Computed values

r²SCAN fit to orders, Monte Carlo run on hollandite-type MnO2, transition: Néel finished: T_N (fit to magnetic configurations) = 95 K; vs observed: Néel temperature = 24.5 K (α, bulk)